delta-NbN by PBE => unit cell volume (Z = 4) 88.28 Å³
GaB₂NAs₂ (No. 156) by PBEsol+D4+SOC => unit cell volume (Z = 1) 76.60 Å³